Simulation summary

Q: What does r²SCAN with HSE06 band edges give for a beryllium substitutional on boron in Sr$_6$CaHf(BO$_3$)$_6$ [R$\bar{3}$, #148]?
A: The 300 K emission peak width (FWHM) for capture of a CBM electron by the 0 charge state is 0.80 eV.

Q: What does r²SCAN+rVV10 give for P4/nmm HfSiS(001) on Fm-3m Cs2TeCl6(100), fit 3?
A: The minimum atom–atom distance between film and substrate is 3.02 Å and the interface dipole potential step ΔV is 1.53 eV.

Q: What does DFT-PBEsol give for the (11-20) surface of CoCu6Al [R-3m] (10.1 Å film)?
A: The γ$_{surf}$ is 1.7 J/m2.

Q: What does r²SCAN+U give for CrSnSbO$_6$ [P$\bar{3}$1c, #163]?
A: The magnetization M is 0.0 Bohr magnetons per atom.

Q: What does DFT-r2SCAN give for CsK$_3$Cd$_2$H$_8$ [P$\bar{3}$m1, #164]?
A: The electron band mass is 0.96 m_e.

Q: What does DFT-r2SCAN give for Mg4CrRh5 [P4/mmm]?
A: The magnetization M is 0.0 Bohr magnetons per atom.

Q: What does r²SCAN+U give for YVW2O8 [P2/c]?
A: The electron effective mass m$_n$* (density of states) is 3.6 m_e, the CB effective density of states at 300 K is 1.7e+20 cm⁻³, the ΔE to next CB (same spin) is 0.00 eV, the energy offset to the CBM of the other spin channel is 1.13 eV, the m$_h$* is 4.3 m_e and the hole density-of-states effective mass is 2.9 m_e.

Task: estimate the DFT-r2SCAN result for Ta$_2$SeS$_2$ [P2$_1$/m, #11].
Answer: shear modulus μ 50.8 GPa, modulus of elasticity 128 GPa, transverse contraction ratio 0.26, ρ$_{calc}$ 8.86 g/cc, bulk modulus under hydrostatic loading 86.0 GPa and universal anisotropic index 0.37

Task: estimate the DFT-r2SCAN result for BaSbAsO6 [P312] (at 300 K).
Answer: lattice thermal conductivity along the a axis 9.9 W/(m K), κ$_L$,b 9.9 W/(m K) and lattice thermal conductivity along the c axis 4.5 W/(m K)

Task: estimate the DFT-r2SCAN result for Ag$_3$F$_4$ [I4/mmm, #139].
Answer: magnetization M 0.1 Bohr magnetons per atom

Q: What does DFT-HSE06 give for ordered ZnSe$_{0.8}$Te$_{0.2}$ [C2/m, #12] (remark: doubtful: it includes the strain energy of another functional's geometry)?
A: The formation enthalpy is -0.5 eV/atom.

Q: What does DFT-PBEsol give for K2Cu2SSe [Amm2] (remark: without LO-TO splitting)?
A: The top zone-centre optical mode is 416 cm⁻¹.

Q: What does r²SCAN+rVV10 give for a film of cadmium(0001) on ditantalum boride (101) (CuAl2 structure)?
A: The work of separation (WoS) is 2.53 J/m2, the adhesion energy W$_{ad}$ (capped at twice the metal's surface energy) is 0.92 J/m2, the Young–Dupré contact angle is 0 ° and the equilibrium interfacial distance d$_0$ is 2.10 Å.

Q: What does HSE06+D3 give for SiBr$_3$ [R$\bar{3}$, #148] (P = 1 GPa)?
A: The (V − V$_0$)/V$_0$ is -12.49 %.

Task: estimate the DFT-r2SCAN result for Ba$_3$LaV$_2$Mo$_2$O$_{12}$ [Pn$\bar{3}$m, #224].
Answer: formation enthalpy -2.9 eV/atom

Q: What does DFT-r2SCAN give for Y4RhSe3 [Cmmm]?
A: The interband contribution to ε$_2$ at 0.5 eV is 46, the interband contribution to ε$_2$ at 0.75 eV is 23, the interband contribution to ε$_2$ at 1 eV is 9.3, the interband contribution to ε$_2$ at 1.25 eV is 5.3, the interband contribution to ε$_2$ at 1.5 eV is 3.8 and the interband contribution to ε$_2$ at 2 eV is 3.6.